DFT results

* Y3BiO3 [C2/m], Bi on O's site, site 4i at 0.06 0 0.19, in the growth that favours it most: r²SCAN with HSE06 band edges (remark: further charges may be stable) formation energy at the VBM for charge state 0 2.61 eV, formation energy at the VBM for charge state -1 2.62 eV
* AgVO<sub>3</sub>·H<sub>2</sub>O [#62], W<sub>V</sub>, in the growth that favours it most: r²SCAN+rVV10 with HSE06 band edges (remark: further charges may be stable) formation energy at the VBM for charge state 0 1.54 eV
* Ba2OTe [P4/nmm], Ba vacancy, site 2a at 0.75 0.25 0, in the growth that favours it most: r²SCAN+rVV10 with HSE06 band edges (remark: further charges may be stable) formation energy at the VBM for charge state -2 3.98 eV
* ordered Mg<sub>0.5</sub>Cd<sub>0.5</sub>Te [#122], V<sub>Mg</sub>, in the growth that favours it most: r²SCAN+rVV10 with HSE06 band edges (remark: further charges may be stable) formation energy at the VBM for charge state +4 2.03 eV, formation energy at the VBM for charge state +3 1.49 eV, formation energy at the VBM for charge state +2 1.44 eV, formation energy at the VBM for charge state 0 2.18 eV, formation energy at the VBM for charge state -1 2.68 eV, formation energy at the VBM for charge state -2 3.77 eV
* MgCd3O4 [P-43m], Al on Mg's site, in the growth that favours it most: r²SCAN with HSE06 band edges (remark: Its formation energy is below zero at every Fermi level, so either the crystal takes up this defect in bulk, or a competing phase that would limit it isn't listed) formation energy at the VBM for charge state +1 -2.68 eV, formation energy at the VBM for charge state 0 -0.89 eV
* tungsten oxytetrabromide [#79], V<sub>O</sub>, in equilibrium with the phases into which the crystal would decompose: r²SCAN+rVV10 with HSE06 band edges (remark: further charges may be stable) formation energy at the VBM for charge state +2 -1.36 eV, formation energy at the VBM for charge state +1 -0.13 eV
* Ca<sub>3</sub>Al<sub>2</sub>Si<sub>3</sub>O<sub>12</sub> garnet, F<sub>O</sub>, in the growth that favours it most: r²SCAN with HSE06 band edges formation energy at the VBM for charge state +1 -3.01 eV, formation energy at the VBM for charge state 0 2.95 eV, formation energy at the VBM for charge state -1 8.21 eV
* InGaN2 [Pmc21], O on N's site, site 2b at 0.5 0.36 0.14, in equilibrium with the phases into which the crystal would decompose: r²SCAN with HSE06 band edges (remark: further charges may be stable) formation energy at the VBM for charge state +1 -1.32 eV, formation energy at the VBM for charge state 0 0.25 eV
* Rb<sub>2</sub>ZnH<sub>4</sub> [#62], Rb<sub>i</sub>, in equilibrium with the phases into which the crystal would decompose: r²SCAN with HSE06 band edges (remark: further charges may be stable) formation energy at the VBM for charge state +1 -1.24 eV
* RhSbAs [P21/c], Se on As's site, in the growth that favours it most: r²SCAN with HSE06 band edges (remark: further charges may be stable) formation energy at the VBM for charge state +1 -0.07 eV, formation energy at the VBM for charge state 0 0.51 eV
* AgCuHgSiSe<sub>4</sub> [#82], V<sub>Cu</sub>, in the growth that favours it most: r²SCAN with HSE06 band edges formation energy at the VBM for charge state 0 0.71 eV, formation energy at the VBM for charge state -1 0.75 eV
* YMgInS<sub>4</sub> [#74], Al<sub>Mg</sub>, in the growth that favours it most: r²SCAN with HSE06 band edges (remark: further charges may be stable) formation energy at the VBM for charge state +1 -1.36 eV, formation energy at the VBM for charge state 0 0.34 eV
* trigonal Se [P3121], O on Se's site, in the growth that favours it most: r²SCAN+rVV10 with HSE06 band edges formation energy at the VBM for charge state 0 1.01 eV, formation energy at the VBM for charge state -1 2.03 eV, formation energy at the VBM for charge state -2 3.30 eV
* NaBa<sub>4</sub>Sb<sub>3</sub>O<sub>12</sub> [#229], N<sub>O</sub>, site 12d at 0.25 0 0.5, in the growth that favours it most: r²SCAN with HSE06 band edges formation energy at the VBM for charge state +1 2.02 eV, formation energy at the VBM for charge state 0 3.33 eV, formation energy at the VBM for charge state -1 5.33 eV
* alpha-zinc diphosphide, Se<sub>P</sub>, site 8b at 0.01 0.02 0.37, in the growth that favours it most: r²SCAN with HSE06 band edges formation energy at the VBM for charge state +1 0.28 eV, formation energy at the VBM for charge state 0 1.81 eV, formation energy at the VBM for charge state -1 3.56 eV
* Mg3(BO3)2 [Pnnm], Ge on B's site, in the growth that favours it most: r²SCAN with HSE06 band edges formation energy at the VBM for charge state 0 3.53 eV, formation energy at the VBM for charge state -1 8.04 eV
* HgIn<sub>4</sub>As<sub>4</sub>Se [#160], Sn<sub>In</sub>, site 3a at 0 0 0.4, in the growth that favours it most: r²SCAN+rVV10 with HSE06 band edges (remark: Its formation energy is below zero at every Fermi level, so either the crystal takes up this defect in bulk, or a competing phase that would limit it isn't listed) formation energy at the VBM for charge state +1 -0.49 eV, formation energy at the VBM for charge state 0 -0.19 eV
* Ba<sub>2</sub>MgBiSb [#36], C<sub>Sb</sub>, in the growth that favours it most: r²SCAN+rVV10 with HSE06 band edges formation energy at the VBM for charge state +1 3.38 eV, formation energy at the VBM for charge state 0 3.57 eV, formation energy at the VBM for charge state -1 4.25 eV
* diamond (carbon), Pt<sub>C</sub>, in the growth that favours it most: r²SCAN with HSE06 band edges formation energy at the VBM for charge state +2 9.13 eV, formation energy at the VBM for charge state +1 10.52 eV, formation energy at the VBM for charge state 0 13.16 eV, formation energy at the VBM for charge state -1 17.18 eV, formation energy at the VBM for charge state -2 22.27 eV
* SrLaMgTaO<sub>6</sub> [#7], V<sub>Sr</sub>, in the growth that favours it most: r²SCAN with HSE06 band edges formation energy at the VBM for charge state +2 2.10 eV, formation energy at the VBM for charge state +1 3.14 eV, formation energy at the VBM for charge state 0 4.27 eV, formation energy at the VBM for charge state -1 4.78 eV, formation energy at the VBM for charge state -2 6.25 eV
* AgZnPS<sub>4</sub> [#33], Zn<sub>S</sub>, site 4a at 0.11 0.75 0.33, in the growth that favours it most: r²SCAN with HSE06 band edges formation energy at the VBM for charge state -2 7.30 eV, formation energy at the VBM for charge state -3 10.76 eV
* ordered BeTe<sub>0.5</sub>Se<sub>0.5</sub> [#122], N<sub>Se</sub>, in the growth that favours it most: r²SCAN with HSE06 band edges formation energy at the VBM for charge state 0 2.61 eV, formation energy at the VBM for charge state -1 2.71 eV
* triclinic silver dimolybdate, Fe<sub>Mo</sub>, site 2i at 0.33 0.32 0.75, in equilibrium with the phases into which the crystal would decompose: r²SCAN with HSE06 band edges formation energy at the VBM for charge state -1 3.61 eV, formation energy at the VBM for charge state -2 5.68 eV, formation energy at the VBM for charge state -3 8.14 eV
* BaMg2Bi2 [P-3m1], Mg vacancy, in the growth that favours it most: r²SCAN+rVV10 with HSE06 band edges (remark: further charges may be stable) formation energy at the VBM for charge state +3 2.57 eV, formation energy at the VBM for charge state +2 2.14 eV, formation energy at the VBM for charge state +1 2.79 eV, formation energy at the VBM for charge state -1 2.24 eV, formation energy at the VBM for charge state -2 2.31 eV